Calculated properties

Crystal & Symmetry & Theory & Result & lab value \\
\hline
CaAg4Al6 & P-6m2 & r²SCAN & permittivity at 633 nm (ε1) -14; permittivity at 633 nm (ε2) 23 & - \\
maslovite (BiPtTe) & - & PBEsol + SOC & electron phonon coupling lambda 0.59; three lowest branches share of lambda 23 %; superconducting temperature 1.3 K; superconducting temperature anisotropic 1.6 K; superconducting temperature by McMillan's formula 1.4 K; superconducting temperature by Allen and Dynes formula 1.5 K & BiPtTe (C2, Pa-3): superconducting temperature 1.15 K \\
Tm3Ru & Pnma & r²SCAN & field gradient Vzz (Ru) 5.35 ×10²¹ V/m²; field gradient's asymmetry (Ru) 0.14; quadrupole coupling size (Ru) 59.6 MHz; highest NQR line (Ru) 17.8 MHz & - \\
monoclinic Eu₂P₃O₁₀ & Cm, #8 & r²SCAN & calculated whole band gap of the insulating spin 6.24 eV & - \\